Calculated properties

[r2SCAN meta-GGA] Nb3VW2 (space group P3m1, no. 156): unit cell volume (6 atoms) = 98.49 Å³
[HSE06 hybrid DFT] SrMg5P4 (space group P-3m1): unit cell volume (10 atoms) = 212.1 Å³
[r²SCAN+rVV10] NaTlReBr6 (space group P-31c, no. 163): unit cell volume (Z = 2) = 586.4 Å³
[r2SCAN meta-GGA] Hf2Rh3Pt3 (space group Pmmm, no. 47): unit cell volume (8 atoms) = 123.8 Å³
[GGA-PBEsol] Cd3HgSe4 (space group Cmmm, no. 65): unit cell volume = 365.5 Å³, number of formula units Z = 2
[DFT-LDA] LiSbZr2O6 (space group C2/m, no. 12): unit cell volume (Z = 4) = 607.3 Å³, volume per atom = 15.18 Å³
[PBE+U] Eu3FeZn5 (space group R-3, no. 148): volume of the unit cell (hexagonal axes, Z = 6) = 1224 Å³
[MACE-MPA-0 (machine-learned potential)] MgPdO2 (space group R-3m): cell volume V (hexagonal axes, Z = 3) = 130.0 Å³
[PET-OMAD-S (machine-learned potential)] Pb4SnS3Se2 (space group I4/mmm, no. 139): conventional cell volume = 528.8 Å³, number of atoms in the cell = 20
[r2SCAN meta-GGA] phosphoric acid (H3PO4) (space group R3, no. 146): unit-cell volume (hexagonal axes) = 262.6 Å³, number of formula units Z = 3, volume per atom = 10.94 Å³
[r²SCAN+D3(BJ)-ATM] alpha-V2O5 (space group Pmmn): unit-cell volume (14 atoms) = 175.0 Å³, volume per atom = 12.50 Å³
[r²SCAN+rVV10] Cs2CuInCl6 (space group P4/mmm, no. 123): volume of the conventional unit cell = 263.7 Å³, number of formula units Z = 1, volume per atom = 26.37 Å³
[r²SCAN+rVV10] Ra2TiTcO6 (space group Amm2, no. 38): unit cell volume (20 atoms) = 268.8 Å³
[GGA-PBE] La3Re2O10 (space group C2/m, no. 12): unit cell volume (Z = 2) = 409.2 Å³
[PET-MAD-S 1.6 (machine-learned potential)] Mo2AsP (space group Pmc21): volume of the unit cell = 123.7 Å³, number of formula units Z = 2, volume per atom = 15.46 Å³
[r2SCAN meta-GGA] LiSc(TeO3)2 (space group R3, no. 146): cell volume V (hexagonal axes, 30 atoms) = 476.4 Å³, volume per atom = 15.88 Å³
[GGA-PBEsol] Hf3ScN4 (space group Pm-3m, no. 221): unit-cell volume = 90.40 Å³, number of atoms in the cell = 8
[HSE06+D3] SrBi3O4Cl3 (space group I4mm, no. 107): cell volume = 400.0 Å³, number of atoms in the cell = 22, volume per atom = 18.18 Å³
[r2SCAN meta-GGA] Ca3Ni2Ga3 (space group Cmcm, no. 63): unit cell volume (32 atoms) = 660.8 Å³, volume per atom = 20.65 Å³
[GGA-PBE] Cd2SeTe (space group P3m1, no. 156): unit cell volume (4 atoms) = 132.5 Å³
[BEEF-vdW] Al3C (space group R-3m, no. 166): unit cell volume (hexagonal axes) = 161.8 Å³, number of formula units Z = 3, volume per atom = 13.48 Å³
[PBE+U] MgPtVO4 (space group Imma, no. 74): volume of the conventional unit cell (Z = 4) = 331.8 Å³
[PET-OMAD-S (machine-learned potential)] Ga5AlN6 (space group P31m, no. 157): conventional cell volume = 134.7 Å³, number of atoms in the cell = 12
[r2SCAN meta-GGA] Na3Np2PuS6 (space group C2/m): cell volume (24 atoms) = 575.0 Å³